DFT results

| formula | space group | system | functional | result |
|---|---|---|---|---|
| C13H10ClNO | P-1, no. 2 | - | r²SCAN+rVV10 shifted to the HSE06 gap | refractive index n for 589 nm light polarised nearly perpendicular to (010) 1.62; refractive index at 589 nm for light polarized at 3° to a 1.92; refractive index (589 nm, 14° from c) 2.18 |
| BaAuSbSe3 | P21/m | - | r²SCAN+rVV10 | K/μ 2.02; longitudinal sound velocity vL 3.08 km/s; speed of sound (transverse waves) 1.68 km/s; average sound velocity 1.88 km/s; characteristic Debye temperature Θ 185 K; κ_min 0.39 W/m·K |
| P4_12_12 MgAs4(100)/Cc Cu2SiSe3(010) heterostructure | - | - | r²SCAN+rVV10 with HSE06 band edges | valence band lineup (MgAs4 measured from Cu2SiSe3) 0.372 eV; conduction band lineup (MgAs4 measured from Cu2SiSe3) 0.361 eV |
| intermetallic Sc2OsAl | P4/mmm, no. 123 | - | r2SCAN | bulk modulus K 118 GPa |
| Pd3Pb on a c-BN(001) substrate | - | - | r2SCAN | interface energy E_int 4.69 J/m2 |
| La10In3As3 (lanthanum indium arsenide) | P-62m, no. 189 | - | r2SCAN | ħω_p 1.36 eV; rms electron group velocity at EF 1.75 ×10⁵ m/s; bulk resistivity × electron mean free path 51.2 ×10⁻¹⁶ Ω m²; ħω_p,min 1.35 eV; largest principal value of ωp 1.37 eV; electrical resistivity times electron mean free path (ρ·λ) for transport along the best axis 51.2 ×10⁻¹⁶ Ω m² |
| Ba3Cd3SbAs2H3 | R3, no. 146 | - | PET-OMAD-S (machine-learned potential) | lowest q = 0 optical phonon frequency ν_opt (minus sign if imaginary) 51.54 cm^-1 |
| K3La2AcSe6 (potassium lanthanum actinium selenide) | C2/m, no. 12 | - | r2SCAN | r2SCAN-calculated gap in the absence of spin-orbit effects 2.70 eV |
| Zr3SnN (zirconium tin nitride) | Cmcm, no. 63 | - | r2SCAN | abs. cross section per particle volume (small sphere in water, 400–700 nm) 16 μm²/μm³; abs. cross section per particle volume (small sphere in water, 700–1350 nm) 5.7 μm²/μm³ |
| SrGa2As2 | P2/m | Se on As's site, site 2n at 0.26 0.5 0.53 | DD-RSH-CAM | (+/0) level relative to the valence band maximum 0.88 eV; (+/0) level's depth below the conduction band minimum 0.00 eV |
| Ta2W5 | R-3m | - | EAM (force field) | c44 120.4 GPa; VRH Poisson's ratio 0.297; longitudinal sound velocity vl (polycrystalline) 4.858 km/s; polycrystalline shear wave velocity 2.610 km/s; Debye temperature ΘD from the average sound velocity 341.7 K |
| GdSiO3(OH) | P2_1/c, no. 14 | - | r2SCAN | principal component of the electric field gradient at the gadolinium site -18.4 ×10²¹ V/m²; Gd-site field-gradient asymmetry parameter 0.90; absolute value of eQV_zz/h at the gadolinium nucleus 566 MHz; highest zero-field quadrupole resonance frequency of the Gd nuclei 319 MHz; principal component of the electric field gradient at the hydrogen site 3.86 ×10²¹ V/m²; H-site field-gradient asymmetry parameter 0.03 |
| intermetallic NbW8Cd | C2/m, no. 12 | - | r2SCAN | theoretical density 16.90 g/cm³; formation energy ΔEcp relative to the most competing phases 55 meV/atom; E_coh 7.10 eV atom⁻¹; electronic DOS g(EF) 0.45 per eV per atom |
| Cd(VO)2(PO4)2 | P2_1/c, no. 14 | - | HSE06 | calculated smallest valence-to-conduction band separation at the same k-point 3.55 eV |
| AgGeBO4 | I-4, no. 82 | hole carriers | HSE06 with spin–orbit coupling | S at carrier concentration 1e+18 cm⁻³ and T = 600 K 828 uV/K; S at carrier concentration 1e+19 cm⁻³ and T = 600 K 629 uV/K; S at carrier concentration 1e+20 cm⁻³ and T = 600 K 431 uV/K; S at carrier concentration 1e+21 cm⁻³ and T = 600 K 233 uV/K |
| KCoCrSe3 (potassium cobalt chromium selenide) | P2_1/m, no. 11 | - | r2SCAN | K 3p PDOS per atom integrated over occupied states 6.0; centroid of the occupied K 3p PDOS (E_VBM = 0) -14.34 eV; Co 3d PDOS per atom integrated over occupied states 7.5; centroid of the occupied Co 3d PDOS (E_VBM = 0) -2.69 eV; Cr 3d PDOS per atom integrated over occupied states 4.7; centroid of the occupied Cr 3d PDOS (E_VBM = 0) -2.23 eV |